Computed values

When NiCoYP2 (space group I-4m2, #119) is calculated with r²SCAN, the field gradient Vzz (Ni) is -1.17 ×10²¹ V/m², the field gradient's asymmetry (Ni) is 0.00, the quadrupole coupling size (Ni) is 4.60 MHz, the highest NQR line (Ni) is 2.30 MHz, the field gradient Vzz (P) is 6.30 ×10²¹ V/m² and the field gradient's asymmetry (P) is 0.15.

When Mo5V4Ta (space group P4/mmm, #123) is calculated with r²SCAN, the bulk modulus is 237 GPa.

We ran r²SCAN+rVV10 on Tb2PmRb3Te6 (space group C2/m, #12) and found that its mean electron effective mass is 0.49 electron masses.

We ran r²SCAN+rVV10 on Cs2NpS2Cl2 (space group I4/mmm) and found that its nearest neighbours (Np–S) is 2.63 Å, its nearest neighbours (Np–Cl) is 2.73 Å and its nearest neighbours (Cs–Cl) is 3.48 Å.

When TiGa3 on 6H-SiC(000-1) is calculated with r²SCAN with HSE06 band edges (remark: this method failed its lab check), the electron barrier is 1.02 eV and the hole barrier is 1.89 eV.

When Ga9Tl3O2S13 (space group P-6, #174) is calculated with r²SCAN, the volume is 22 Å³ per atom.

We ran r²SCAN on Ru5Cr2V (space group Fmm2, #42) and found that its mean Bader charge (V) is 1.11 e, its mean Bader charge (Cr) is 0.75 e and its mean Bader charge (Ru) is -0.52 e.

When NbLi2F6 (space group P-31m, #162) is calculated with r²SCAN, the net magnetic moment is 0.0 μB per atom.

When Zn2CuNaCl6 (space group C2/c, #15) is calculated with r²SCAN+rVV10, the electron mass (at 27° from the normal to the ab plane) is 0.37 m_e and the electron mass (across that direction) is 0.46 m_e.

When MoGd2O6 (space group I-42m, #121) is calculated with r²SCAN, the bulk modulus is 126 GPa.

When LuAlB2O6 (space group R-3, #148) is calculated with r²SCAN+SOC, the r2SCAN gap with the coupling is 6.44 eV.

When n-type conduction in Ag2CaTe2 (space group P-3m1, #164) is calculated with HSE06+SOC, the highest power factor over relaxation time (300 K) is 1.6 ×10¹⁰ W/(m K² s), the highest power factor over relaxation time (600 K) is 4.2 ×10¹⁰ W/(m K² s) and the highest power factor over relaxation time (900 K) is 8.6 ×10¹⁰ W/(m K² s).

When PtPd2Mg3Sc3 (space group P-62m, #189) is calculated with r²SCAN, the states at the Fermi level is 0.70 per eV per atom.

We ran r²SCAN on ZnBi2F8 (space group C2/m, #12) and found that its elastic constant (C11) is 116 GPa, its elastic constant (C12) is 27.9 GPa, its elastic constant (C13) is 48.9 GPa, its elastic constant (C22) is 191 GPa, its elastic constant (C23) is 62.8 GPa and its elastic constant (C33) is 103 GPa.

We ran r²SCAN on La6CoRh (space group R-3) and found that its states at the Fermi level is 0.93 per eV per atom.

When SnPd3Sr3 (space group Cmcm, #63) is calculated with r²SCAN, the plasma frequency is 2.75 eV, the rms Fermi velocity is 3.91 ×10⁵ m/s, the resistivity times mean free path is 28.0 ×10⁻¹⁶ Ω m², the lowest plasma frequency is 1.56 eV, the highest plasma frequency is 3.55 eV and the resistivity times mean free path along best axis is 18.9 ×10⁻¹⁶ Ω m².

When Mg3Ti4 (space group P6/mmm, #191) is calculated with HSE06, the density of states within about 0.2 eV of the Fermi level is 0.961 states/eV per atom.

We ran r²SCAN on skutterudite iridium triphosphide and found that its elastic constant (C11) is 358 GPa, its elastic constant (C12) is 96.2 GPa and its elastic constant (C44) is 125 GPa.

We ran r²SCAN on Ni9S8 (space group Fm-3m) (remark: metallic, and in good metals electrons carry most of the heat) and found that its bulk over shear modulus is 2.62, its longitudinal sound speed is 5.47 km/s, its transverse sound speed is 2.75 km/s, its mean sound speed is 3.09 km/s, its Debye temperature is 375 K and its minimum lattice thermal conductivity is 1.0 W/(m K).

When holes in the valence band of NdLi3Sb2 (space group P-3m1, #164) is calculated with r²SCAN+SOC (remark: The undoped crystal's own electrons and holes change the coefficient by 10 μV/K or more up to 10¹⁹ per cm³ at 300 K, up to 10²⁰ at 600 K and up to 10²⁰ at 900 K, and the second set's often at heavier doping and lower temperature too. Those values, of which some even have their sign reversed, hang on the overlap, and on giving electrons and holes the same relaxation time. r2SCAN can close a real gap. In the DFT code and without spin-orbit coupling, HSE06 gives these bands a gap of 0.07 eV), the highest power factor over relaxation time (300 K) is 3.0 ×10¹⁰ W/(m K² s), the highest power factor over relaxation time (600 K) is 12 ×10¹⁰ W/(m K² s) and the highest power factor over relaxation time (900 K) is 27 ×10¹⁰ W/(m K² s).

When the interchange of one Mo atom and one Zr atom in MoZrSi (space group Pnma, #62) (charge: 0) is calculated with r²SCAN, the energy to exchange two nearby atoms is 1.62 eV.

We ran r²SCAN on gamma-barium aluminum pentafluoride (space group P21, #4) and found that its nearest neighbours (Al–F) is 1.75 Å and its nearest neighbours (Ba–F) is 2.63 Å.

We ran r²SCAN on CuNi (space group C2/m, #12) and found that its states at the Fermi level per eV per atom of its element (Ni 3d) is 0.85 and its states at the Fermi level per eV per atom of its element (Cu 3d) is 0.15.

We ran r²SCAN on a statistically disordered mixed crystal of MgxZn1−xSiAs2 (x = 0.5) (space group I-42d, #122) and found that its mixing energy is 8.8 meV/atom, its interaction parameter is 0.141 eV per shared site, its density is 4.12 g/cm³ and its volume above Vegard's law is 0.0 %.